r2SCAN gives MgRhPdCu (space group F-43m) a nearest neighbours (Mg–Pd) of 2.62 Å, a nearest neighbours (Mg–Rh) of 2.62 Å and a nearest neighbours (Rh–Cu) of 2.62 Å. r2SCAN+rVV10 predicts that cubic francium calcium tin chloride Fr₂CaSnCl₆ (space group Fm3̄m, #225) has a nearest neighbours (Ca–Cl) of 2.69 Å, a nearest neighbours (Sn–Cl) of 2.79 Å and a nearest neighbours (Fr–Cl) of 3.87 Å. r2SCAN gives tetragonal Ba-Pd-In-Sn compound Ba₂Pd₄In₃Sn (space group P4̄m2, #115) a nearest neighbours (Pd–In) of 2.72 Å, a nearest neighbours (Pd–Sn) of 2.75 Å and a nearest neighbours (Ba–Pd) of 3.50 Å. r2SCAN+rVV10 predicts that monoclinic barium phosphide Ba₄P (space group Cm, #8) has a nearest neighbours (Ba–P) of 3.25 Å. r2SCAN gives tetragonal Zr-Fe-Pd compound Zr₄FePd (space group P4/mcc, #124) a nearest neighbours (Fe–Fe) of 2.70 Å, a nearest neighbours (Pd–Pd) of 2.70 Å and a nearest neighbours (Zr–Fe) of 2.75 Å. r2SCAN+U gives orthorhombic lead manganese oxide Pb₂Mn₂O₅ (space group Pnma, #62) a nearest neighbours (Mn–O) of 1.85 Å and a nearest neighbours (Pb–O) of 2.30 Å. r2SCAN gives orthorhombic Ca-Zn-In compound Ca₂ZnIn₃ (space group Pmm2, #25) a nearest neighbours (Zn–In) of 2.69 Å, a nearest neighbours (In–In) of 2.86 Å, a nearest neighbours (Ca–In) of 3.25 Å and a nearest neighbours (Ca–Zn) of 3.30 Å. r2SCAN gives cubic lanthanum scandium oxide La₃Sc₅O₁₂ (space group Ia3̄d, #230) a nearest neighbours (Sc–O) of 1.97 Å and a nearest neighbours (La–O) of 2.49 Å.